First-principles data

We ran r2SCAN on Co13Ga9 (C2/m) and found that its cobalt 3d density of states at the Fermi energy per eV per cobalt atom is 0.77, its gallium 4s density of states at the Fermi energy per eV per gallium atom is 0.034 and its gallium 4p density of states at the Fermi energy per eV per gallium atom is 0.21.
When GaV2O4 (I41/amd) is calculated with r²SCAN+U, the gallium 4s density of states at the Fermi energy per eV per gallium atom is 0.005, the gallium 4p density of states at the Fermi energy per eV per gallium atom is 0.009, the vanadium 3d density of states at the Fermi energy per eV per vanadium atom is 0.39 and the oxygen 2p density of states at the Fermi energy per eV per oxygen atom is 0.028.
When Hf6AlBi2 (P-62m) is calculated with r2SCAN, the hafnium 5d density of states at the Fermi energy per eV per hafnium atom is 0.25, the aluminum 3p density of states at the Fermi energy per eV per aluminum atom is 0.027, the bismuth 6s density of states at the Fermi energy per eV per bismuth atom is 0.001 and the bismuth 6p density of states at the Fermi energy per eV per bismuth atom is 0.018.
We ran r2SCAN on Fe4Ni15Ir (P4/mmm) and found that its iron 3d density of states at the Fermi energy per eV per iron atom is 0.33, its nickel 3d density of states at the Fermi energy per eV per nickel atom is 0.74 and its iridium 5d density of states at the Fermi energy per eV per iridium atom is 1.19.
We ran r2SCAN on Ta4CN3 (Pm-3m) and found that its tantalum 5d density of states at the Fermi energy per eV per tantalum atom is 0.60, its carbon 2p density of states at the Fermi energy per eV per carbon atom is 0.16 and its nitrogen 2p density of states at the Fermi energy per eV per nitrogen atom is 0.13.
When La6SbAs2Te3 (C2/m) is calculated with r²SCAN+rVV10, the tellurium 5s density of states at the Fermi energy per eV per tellurium atom is 0.002 and the tellurium 5p density of states at the Fermi energy per eV per tellurium atom is 0.067.
We ran r2SCAN on MgAg3 (I4/mmm) and found that its silver 4d density of states at the Fermi energy per eV per silver atom is 0.034.
When Ti4SnP2S (P-6m2) is calculated with r2SCAN, the titanium 3d density of states at the Fermi energy per eV per titanium atom is 1.09, the tin 5s density of states at the Fermi energy per eV per tin atom is 0.021, the tin 5p density of states at the Fermi energy per eV per tin atom is 0.47, the phosphorus 3p density of states at the Fermi energy per eV per phosphorus atom is 0.057 and the sulfur 3p density of states at the Fermi energy per eV per sulfur atom is 0.057.
When La3FeBi (P63/mmc) is calculated with r²SCAN+rVV10, the lanthanum 5d density of states at the Fermi energy per eV per lanthanum atom is 0.77, the lanthanum 4f density of states at the Fermi energy per eV per lanthanum atom is 0.086, the iron 3d density of states at the Fermi energy per eV per iron atom is 0.21, the bismuth 6s density of states at the Fermi energy per eV per bismuth atom is 0.032 and the bismuth 6p density of states at the Fermi energy per eV per bismuth atom is 0.23.
When Ba2Ni5Sn4 (C2/m) is calculated with r2SCAN, the barium 5d density of states at the Fermi energy per eV per barium atom is 0.46, the nickel 3d density of states at the Fermi energy per eV per nickel atom is 0.66, the tin 5s density of states at the Fermi energy per eV per tin atom is 0.046 and the tin 5p density of states at the Fermi energy per eV per tin atom is 0.45.